Computed values

PBEsol predicts that a neutral missing Bi atom in CsNa2Bi (P-3m1) (32-atom simulation cell) has an average DOS within approximately ±0.4 eV of the Fermi level of 0.300 states/eV per atom. r²SCAN+rVV10 gives Al25O60Y15 glass (remark: a learned potential made the glass; this method failed its lab check; its conductivities tend to be low) a κAF at 300 K of 1.01 W/(m·K) and a thermal diffusivity (300 K) of 0.430 mm²/s. r²SCAN, against HSE06's band edges predicts that interstitial Fe in Sr3CaO4 (Pm-3m) has a donor energy level below the bottom of the conduction band of 0.61 eV, an EA − EV of 4.25 eV and a depth of the deepest CTL from the closest band edge of 2.16 eV. MS-B86bl predicts that Au substituting for Pd (site 2 of 4) in Pd9AgBi2 (P4/mmm) (1 in 18) has an average DOS within approximately ±0.4 eV of the Fermi level of 0.588 states/eV per atom. DD-RSH-CAM gives Gd2Si2O7 (C2/m) a highest spin magnetic moment among all atomic sites of 6.981 μB. r2SCAN predicts that Bi3SbO7 (P-1) has a mean Bader charge on bismuth atoms of 1.97 e, a mean Bader charge on antimony atoms of 3.08 e and a mean Bader charge on oxygen atoms of -1.28 e. r2SCAN gives MnP-type NiSi a net magnetization of 0.00 Bohr magnetons per atom. r2SCAN predicts that Y3Se4 (Cmmm) has a bulk modulus of 58 GPa. r²SCAN+rVV10 with HSE06 band edges predicts that interstitial H in AcCl3 (P63/m) has a 0–0 transition energy for hole capture starting from charge state -1 of 3.74 eV, a structural relaxation energy after a defect of charge -1 captures a hole of 2.06 eV, a free-to-bound emission peak (radiative hole capture, initial q = -1) of 1.69 eV and a photoluminescence linewidth at 300 K for recombination of a valence-band hole with the defect in charge state -1 of 0.79 eV. PET-OMat-S (machine-learned potential) predicts that InAsSnS (R3m) has a bulk modulus of 29 GPa. SG4 gives MgRuGa (Pmmm) (+2.4% biaxial strain in the (100) plane, other dimensions held) a min. optical phonon freq. at Γ (imag. as negative) of 136.5 cm⁻¹. r²SCAN+rVV10 predicts that AgGaGe2Se6 (Cc) has a B/G of 2.01, a longitudinal acoustic velocity of 3.08 km/s, a transverse elastic wave velocity vt of 1.68 km/s, a mean sound velocity vm of 1.88 km/s, a Debye temperature TD of 188 K and a minimum lattice contribution to the thermal conductivity of 0.41 W/(m·K). r2SCAN gives CaAgTeF (P4/nmm) a Fröhlich α (electrons) of 1.17, a polaron binding energy for electrons of 35 meV, a polaron effective mass m*p (electron) of 0.33 mₑ and a mean energy of the longitudinal polar phonons of 29 meV. HSE06 predicts that La4Ti3O12 (R-3) has an ε∞ of 5.05, a real part of the refractive index of 2.25, a birefringence Δn of 0.136, a reflectance R (hν < Eg) of 0.148 and an electronic contribution to the polarizability of 32.1 Å³ per formula unit. r2SCAN gives Li2AlF5 (Cmcm) a net magnetization of 0.00 Bohr magnetons per atom. r²SCAN+rVV10 predicts that Ge12Se73Si15 glass (remark: a learned potential made the glass; this method failed its lab check; its conductivities tend to be low) has a κAF at 300 K of 0.139 W/(m·K) and a thermal diffusivity (300 K) of 0.112 mm²/s. r²SCAN+rVV10 gives Al0.75Sr0.15La0.1OxNy glass (N/(N+O) = 0.36) (remark: a learned potential made the glass) a mass density of 3.79 g/cm^3. r2SCAN gives Ti2MoCu (P4/mmm) a volume of 15.1 Å^3/atom. r2SCAN predicts that Y6Mg23Co (Fm-3m) has a ΔEf of -0.08 eV atom⁻¹. r²SCAN+rVV10 predicts that Ti3CO3 (C2/m) has a ΔEf of -2.59 eV atom⁻¹. r²SCAN+rVV10 gives Nb3SI3Br3Cl (P3m1) an absolute value of the nuclear quadrupole coupling constant of chlorine of 13.8 MHz and a highest NQR transition frequency for Cl of 6.89 MHz. r2SCAN gives Nb on the Ta site (site 1 of 3) in 4H(a)-TaSe2 (1/12 substitution) (remark: doubtful: it includes the strain energy of another functional's geometry) a ΔE_sub of -0.19 eV. r²SCAN + spin-orbit coupling gives holes in CdZn3Se4 (P-43m) a (S²σ/τ)_max at T = 600 K subject to abs(S) ≥ 100 μV/K of 26 ×10¹⁰ W/(m K² s). r2SCAN gives PON (I212121) a largest linear electro-optic coefficient of 1.72 pm/V, a (n³r)_max of 8.91 pm/V and a maximum n³r/ε with ε along the applied field of 1.49 pm/V.